| crystal | space group | method | remark | result |
|---|---|---|---|---|
| Ag2MgSn2Cl8 | #34 | r²SCAN+rVV10 | - | net magnetic moment 0.00 μB/formula unit |
| Au2SO4 | #21 | PBE | - | total spin moment 0.00 μB per formula unit |
| NiAlF5 | #71 | r²SCAN+U | - | magnetic moment 0.00 μB/formula unit |
| Li2CaGeO4 | I-42m | HSE06+D3 | - | net magnetic moment 0.00 μB per formula unit |
| EuH2 | #62 | SCAN | - | magnetic moment per formula unit 7.00 μB |
| LaLuFe2O6 | #155 | LDA | another spin order may be lower | net moment 5.06 μB/formula unit |
| L12 Ni3Co | - | PBEsol+SOC | - | net moment per formula unit 3.59 μB |
| Cs2Hg2CdTe3S | C2/m | r2SCAN | - | magnetic moment 0.00 μB/formula unit |
| Pd2Pt3 | #139 | r2SCAN | - | net magnetic moment 1.64 μB/formula unit |
| gadolinium gallium garnet (Gd3Ga5O12) | - | revPBE | in its own antiferromagnetic order | net moment 0.00 μB/formula unit |
| WMnO4 | Cmmm | LAK | another spin order may be lower | magnetic moment 4.46 μB per formula unit |
| YCo2P2 | #139 | PBEsol+SOC | other calculations of this phase find no net moment | net magnetic moment 1.18 μB/formula unit |